DFT results

C1 Ga1 Sc1 Zr2 [P4/mmm, tetragonal] | DFT (r2SCAN) | interband ε_2 at 3 eV 21 | interband ε_2 at 5 eV 11